Calculated properties

Task: estimate the r²SCAN result for a Cs6Cu3MnTa2Se4S8(0 1 3) slab [Fddd, #70].
Answer: E_surf 0.21 J/m²

Q: What does r²SCAN give for FeNi2Rh [I4/mmm, #139]?
A: The unscreened Drude ħω_p is 5.61 eV, the smallest principal value of unscreened ħω_p is 5.56 eV, the localized surface plasmon resonance quality factor −ε_1/ε_2 at 633 nm is 0.20, the total solar absorptance of an opaque surface is 33 %, the luminous transmittance of a 10 nm thick film is 13 % and the spectral width of the hyperbolic regime is 0.00 eV.

Q: What does r²SCAN give for BaCa4 [R-3m]?
A: The ΔE_f is 0.02 eV/atom.

Task: estimate the r²SCAN result for SrBi4Fe5O15 [P1, #1].
Answer: Weiss temperature θ_W -625 K

Task: estimate the r²SCAN result for SrMg2Pd2 [I4/mmm, #139].
Answer: ΔE_f -0.54 eV/atom

Q: What does r²SCAN give for BaCu5GaP2 [P4/mmm, #123]?
A: The ⟨q_Bader⟩(Ba) is 1.35 e, the ⟨q_Bader⟩(Cu) is 0.08 e, the ⟨q_Bader⟩(Ga) is 0.17 e and the ⟨q_Bader⟩(P) is -0.95 e.

Task: estimate the MACE-MPA-0 (machine-learned potential) result for AgCuMgSnTe4 [I-4, #82] (+2% uniaxial deformation along [001]).
Answer: lowest optical phonon frequency at Γ (imaginary shown as negative) 38.91 cm-1

Task: estimate the r2SCAN+U result for Pb2Mn3(HPO4)2(PO4)2 [P21/c, #14].
Answer: m_e* 2.00 m_e